Computed values

MgAuO2 in P-1 by r2SCAN => second-order elastic constant C44 66.2 GPa, second-order elastic constant C55 56.5 GPa, second-order elastic constant C66 88.2 GPa, second-order elastic constant C14 18.1 GPa, second-order elastic constant C15 -22.3 GPa, second-order elastic constant C16 -9.5 GPa
UO2(SeO4) in P21/c by r2SCAN => second-order elastic constant C11 85.8 GPa, second-order elastic constant C12 2.2 GPa, second-order elastic constant C13 6.6 GPa, second-order elastic constant C22 22.2 GPa, second-order elastic constant C23 12.0 GPa, second-order elastic constant C33 67.7 GPa